Computed values

1. Cr3Si-type triniobium aluminide, Rh_{Al}, 1-in-8 replacement: DFT-PBEsol density of states N(E) averaged over approximately EF ± 0.4 eV 1.135 states/eV per atom
2. copper(II) metaarsenite in P4_2/mbc: BEEF-vdW bulk modulus K 16 GPa
3. TiPtCuIn in F-43m: DFT (r2SCAN) bulk modulus K 163 GPa
4. n = 2 Ruddlesden–Popper Hf2Ba3S7, +2.4% shear, axes [110] and [001]: MS1 me* 0.27 m_0